Computed values

Formula	Symmetry	Theory	CIELAB lightness L*	Colour parameter a*	CIELAB b* (+ yellow, − blue)	Chroma C*
FeScP	P6̄2m, #189	r2SCAN	74	1	1	1
In₅Y₃	Cmcm, #63	r2SCAN	78	1	2	2
ordered Sr₀.₅Ca₀.₅Ag	Pmma, #51	r2SCAN	84	3	1	3
Rh₇Y₄Ge₆	Im3̄m, #229	r2SCAN	79	-1	8	8